Simulation summary

tetragonal Ce2Th3O9 (space group I-4m2); HSE06; largest absolute integrated magnetization in any Ce atomic sphere 0.91 μB
rhombohedral Ca3Fe2W2O12 (space group R3m); HSE06; largest absolute integrated magnetization in any Fe atomic sphere 4.05 μB; largest absolute integrated magnetization in any O atomic sphere 0.11 μB